Simulation summary

* MgSnP2 (space group I-42d), P on Sn's site, in the growth that favours it most: r²SCAN with HSE06 band edges (remark: further charges may be stable) defect formation energy ΔHD,q (q = +1, EF = EV) 0.19 eV, defect formation energy ΔHD,q (q = -1, EF = EV) 3.84 eV, defect formation energy ΔHD,q (q = -2, EF = EV) 6.14 eV, defect formation energy ΔHD,q (q = -3, EF = EV) 8.61 eV
* Cu2SiSe3 (space group #9), selenium antisite on the silicon site, at the chemical potential limit most favorable to the defect: r²SCAN with HSE06 band edges defect formation energy ΔHD,q (q = -2, EF = EV) 4.59 eV
* CuNb3O8 (space group P21/c), N on O's site, site 4e at 0.35 0.6 0.54, in the growth that favours it most: r²SCAN with HSE06 band edges defect formation energy ΔHD,q (q = 0, EF = EV) 3.58 eV, defect formation energy ΔHD,q (q = -1, EF = EV) 3.62 eV
* AgMg2GaS4 (space group #121), substitutional zinc on the gallium site, at the chemical potential limit most favorable to the defect: r²SCAN with HSE06 band edges (remark: further charges may be stable) defect formation energy ΔHD,q (q = -1, EF = EV) 1.96 eV
* 3R-CuScO2, substitutional cobalt on the scandium site, at the chemical potential limit most favorable to the defect: r²SCAN with HSE06 band edges defect formation energy ΔHD,q (q = +1, EF = EV) 1.33 eV, defect formation energy ΔHD,q (q = 0, EF = EV) 0.79 eV, defect formation energy ΔHD,q (q = -1, EF = EV) 1.97 eV, defect formation energy ΔHD,q (q = -2, EF = EV) 5.25 eV
* ordered ZnTe0.75Se0.25 (space group #215), substitutional nitrogen on the tellurium site, at the chemical potential limit most favorable to the defect: r²SCAN+rVV10 with HSE06 band edges defect formation energy ΔHD,q (q = 0, EF = EV) 2.51 eV, defect formation energy ΔHD,q (q = -1, EF = EV) 2.59 eV
* ordered CdGe0.5Si0.5As2 (space group #82), germanium antisite on the silicon site, at the chemical potential limit most favorable to the defect: r²SCAN+rVV10 with HSE06 band edges defect formation energy ΔHD,q (q = +1, EF = EV) 0.42 eV, defect formation energy ΔHD,q (q = 0, EF = EV) 0.01 eV, defect formation energy ΔHD,q (q = -1, EF = EV) 1.99 eV
* SrCuTeF (space group #129), substitutional terbium on the strontium site, at the chemical potential limit most favorable to the defect: r²SCAN with HSE06 band edges defect formation energy ΔHD,q (q = +1, EF = EV) 0.91 eV, defect formation energy ΔHD,q (q = 0, EF = EV) 2.53 eV, defect formation energy ΔHD,q (q = -1, EF = EV) 4.52 eV
* BaSi2O5 (space group #15), substitutional fluorine on the oxygen site, at (0.23, 0.01, 0.91), Wyckoff 8f, defect E_form minimized over allowed chemical potentials: r²SCAN with HSE06 band edges defect formation energy ΔHD,q (q = +1, EF = EV) -3.35 eV, defect formation energy ΔHD,q (q = 0, EF = EV) 2.15 eV, defect formation energy ΔHD,q (q = -1, EF = EV) 6.55 eV
* Cu2HfSe3 (space group #12), substitutional bromine on the selenium site, 4i site at (0.42, 0, 0.65), under the growth conditions most favorable for the defect: r²SCAN with HSE06 band edges defect formation energy ΔHD,q (q = +1, EF = EV) 0.18 eV, defect formation energy ΔHD,q (q = 0, EF = EV) 1.39 eV
* RbTi2Br9 (space group #13), substitutional gallium on the titanium site, Δμ from equilibrium with the host's decomposition products: r²SCAN+rVV10 with HSE06 band edges defect formation energy ΔHD,q (q = +1, EF = EV) 2.93 eV, defect formation energy ΔHD,q (q = 0, EF = EV) 2.05 eV, defect formation energy ΔHD,q (q = -1, EF = EV) 3.05 eV
* BiIn2GaS6 (space group P21/m), Sn on Bi's site, in the growth that favours it most: r²SCAN+rVV10 with HSE06 band edges defect formation energy ΔHD,q (q = +1, EF = EV) -0.34 eV, defect formation energy ΔHD,q (q = 0, EF = EV) 0.69 eV, defect formation energy ΔHD,q (q = -1, EF = EV) 1.80 eV
* wurtzite CdTe (space group P63mc), Cd vacancy, in the growth that favours it most: r²SCAN+rVV10 with HSE06 band edges (remark: further charges may be stable) defect formation energy ΔHD,q (q = +2, EF = EV) 1.76 eV, defect formation energy ΔHD,q (q = 0, EF = EV) 1.88 eV, defect formation energy ΔHD,q (q = -1, EF = EV) 2.04 eV, defect formation energy ΔHD,q (q = -2, EF = EV) 2.72 eV
* PoO2 (space group #225), missing polonium atom, at the chemical potential limit most favorable to the defect: r²SCAN with HSE06 band edges defect formation energy ΔHD,q (q = +4, EF = EV) 1.22 eV, defect formation energy ΔHD,q (q = +3, EF = EV) 1.89 eV, defect formation energy ΔHD,q (q = 0, EF = EV) 4.17 eV, defect formation energy ΔHD,q (q = -4, EF = EV) 7.24 eV
* open-framework Si (Si24), vacancy, at (0, 0.03, 0.09), Wyckoff 8f, defect E_form minimized over allowed chemical potentials: r²SCAN with HSE06 band edges (remark: In silicon so small a cell misses the pairing of the vacancy's bonds, so +1 comes out stable, which it isn't, and in r2SCAN the levels were 0.4 eV off) defect formation energy ΔHD,q (q = +1, EF = EV) 3.75 eV, defect formation energy ΔHD,q (q = 0, EF = EV) 3.70 eV, defect formation energy ΔHD,q (q = -1, EF = EV) 4.42 eV, defect formation energy ΔHD,q (q = -2, EF = EV) 5.64 eV, defect formation energy ΔHD,q (q = -3, EF = EV) 7.14 eV
* Li2Mg2(SO4)3 (space group #60), missing magnesium atom, at the chemical potential limit most favorable to the defect: r²SCAN with HSE06 band edges defect formation energy ΔHD,q (q = +2, EF = EV) 3.29 eV, defect formation energy ΔHD,q (q = -1, EF = EV) 4.28 eV, defect formation energy ΔHD,q (q = -2, EF = EV) 7.45 eV
* chalcopyrite CdSiSb2, antimony antisite on the cadmium site, at the chemical potential limit most favorable to the defect: r²SCAN+rVV10 with HSE06 band edges (remark: further charges may be stable) defect formation energy ΔHD,q (q = +2, EF = EV) 1.20 eV, defect formation energy ΔHD,q (q = +1, EF = EV) 1.24 eV, defect formation energy ΔHD,q (q = 0, EF = EV) 1.93 eV, defect formation energy ΔHD,q (q = -1, EF = EV) 2.43 eV, defect formation energy ΔHD,q (q = -2, EF = EV) 3.62 eV, defect formation energy ΔHD,q (q = -3, EF = EV) 4.70 eV
* Cu2HgIn2S5 (space group #8), substitutional tin on the indium site, 2a position (0.59, 0, 0.61), optimal growth conditions for forming this defect: r²SCAN with HSE06 band edges defect formation energy ΔHD,q (q = +1, EF = EV) -0.17 eV, defect formation energy ΔHD,q (q = 0, EF = EV) 0.57 eV, defect formation energy ΔHD,q (q = -1, EF = EV) 2.04 eV
* SrTeO4 (space group #60), substitutional nitrogen on the oxygen site, 8d site (0.19, 0.46, 0.57), growth conditions most favorable to the defect: r²SCAN with HSE06 band edges defect formation energy ΔHD,q (q = +1, EF = EV) 4.10 eV, defect formation energy ΔHD,q (q = 0, EF = EV) 4.28 eV, defect formation energy ΔHD,q (q = -1, EF = EV) 6.57 eV
* La2MoO6 (space group #142), substitutional nitrogen on the oxygen site, at (0.17, 0.08, 0.84), Wyckoff 32g, synthesis conditions most conducive to this defect: r²SCAN with HSE06 band edges (remark: further charges may be stable) defect formation energy ΔHD,q (q = +3, EF = EV) -0.28 eV, defect formation energy ΔHD,q (q = -1, EF = EV) 4.22 eV
* monoclinic ZrO2 (space group #14), native oxygen interstitial, at the chemical potential limit most favorable to the defect: r²SCAN with HSE06 band edges defect formation energy ΔHD,q (q = +2, EF = EV) 0.80 eV, defect formation energy ΔHD,q (q = +1, EF = EV) 1.63 eV, defect formation energy ΔHD,q (q = -1, EF = EV) 5.27 eV, defect formation energy ΔHD,q (q = -2, EF = EV) 7.29 eV
* Ba2BiInS5 (space group #36), bismuth antisite on the barium site, 4a position (0, 0.11, 0), optimal growth conditions for forming this defect: r²SCAN+rVV10 with HSE06 band edges defect formation energy ΔHD,q (q = +1, EF = EV) -0.84 eV, defect formation energy ΔHD,q (q = 0, EF = EV) 1.07 eV, defect formation energy ΔHD,q (q = -1, EF = EV) 3.67 eV
* SnS2 (space group #166), substitutional aluminum on the tin site, 6c site at fractional coordinates (0, 0, 0.44), growth optimized for forming this defect: r²SCAN+rVV10 with HSE06 band edges defect formation energy ΔHD,q (q = +1, EF = EV) 0.92 eV, defect formation energy ΔHD,q (q = 0, EF = EV) 1.27 eV, defect formation energy ΔHD,q (q = -1, EF = EV) 1.96 eV
* chalcostibite-type CuSbSe2, native selenium interstitial, at the chemical potential limit most favorable to the defect: r²SCAN+rVV10 with HSE06 band edges defect formation energy ΔHD,q (q = +2, EF = EV) 1.59 eV, defect formation energy ΔHD,q (q = +1, EF = EV) 1.36 eV, defect formation energy ΔHD,q (q = 0, EF = EV) 1.75 eV, defect formation energy ΔHD,q (q = -1, EF = EV) 3.32 eV, defect formation energy ΔHD,q (q = -2, EF = EV) 3.66 eV
* Sr2NF (space group #227), substitutional carbon on the nitrogen site, at the chemical potential limit most favorable to the defect: r²SCAN with HSE06 band edges (remark: further charges may be stable) defect formation energy ΔHD,q (q = +1, EF = EV) 1.93 eV, defect formation energy ΔHD,q (q = 0, EF = EV) 3.01 eV, defect formation energy ΔHD,q (q = -1, EF = EV) 5.00 eV
* RbGe3As3 (space group Pnma), S on As's site, site 4c at 0.12 0.25 0.42, in the growth that favours it most: r²SCAN+rVV10 with HSE06 band edges defect formation energy ΔHD,q (q = +1, EF = EV) 0.59 eV, defect formation energy ΔHD,q (q = 0, EF = EV) 1.49 eV, defect formation energy ΔHD,q (q = -1, EF = EV) 2.06 eV